Crystal	Space group	Method	Mean atomic volume [Å³ per atom]
Cd₂ZrF₈·6H₂O	C2/c, monoclinic	r2SCAN+rVV10	9